Simulation summary

We ran HSE06+SOC on conduction electrons in RbAsF6 (space group R-3) and found that its peak τ-scaled power factor σS²/τ at 300 K is 3.6 ×10¹⁰ W/(m K² s), its peak τ-scaled power factor σS²/τ at 600 K is 9.7 ×10¹⁰ W/(m K² s) and its peak τ-scaled power factor σS²/τ at 900 K is 16 ×10¹⁰ W/(m K² s).
When LuMg2Cr3S8 (space group R-3m) is calculated with r²SCAN, the density ρ is 3.78 g/cm³, the energy above the convex hull of competing phases is 38 meV per atom and the energy of cohesion is 4.41 eV atom⁻¹.
We ran r²SCAN on BiFeSc4 (space group C2/c) and found that its volume magnetization μ0M is 0.071 T and its spin polarisation at the Fermi level is -17 %.
When InBiCl6 (space group C2) is calculated with r²SCAN+SOC, the r2SCAN+SOC band gap is 3.13 eV.
We ran HSE06+SOC on AlP0.8125Sb0.1875/Al0.875Ga0.125As on GaAs(001) and found that its valence band step from Al0.875Ga0.125As to AlP0.8125Sb0.1875 is 0.047 eV, its calculated band gap of AlP0.8125Sb0.1875 is 1.522 eV and its calculated band gap of Al0.875Ga0.125As is 1.965 eV.
When Cd3HgTe4 (space group I-42m) is calculated with PET-OMAD-S (machine-learned potential), the Voigt–Reuss–Hill shear modulus is 12.44 GPa, the Hill-averaged Young's modulus is 33.82 GPa, the C11 is 49.40 GPa, the C12 is 35.35 GPa, the C13 is 35.46 GPa and the C33 is 49.50 GPa.
When Al4NiMoRu2 (space group P4mm) is calculated with r²SCAN, the density ρ is 7.210 g/cm³, the average nearest-neighbor distance ⟨dNN⟩ is 2.542 angstrom, the cell length a is 2.953 angstrom, the unit-cell edge length c is 12.27 angstrom and the average of the 14 shortest interatomic distances from the Mo site is 2.882 angstrom.
When LaYO2 (space group R-3m) (at 3 GPa) is calculated with GGA-PBEsol, the lowest optical phonon frequency at Γ (imaginary shown as negative) is 92.38 cm-1.